Calculated properties

compound	symmetry	method	remark	result
Al₂TeS₂	I4₁md	r2SCAN+rVV10	-	distance between the nearest aluminum and sulfur atoms 2.27 Å; distance between the nearest aluminum and tellurium atoms 2.56 Å
CsCl-type ScCo	-	RPA@PBEsol	doubtful: it includes the strain energy of another functional's geometry	ΔHf -0.30 eV per atom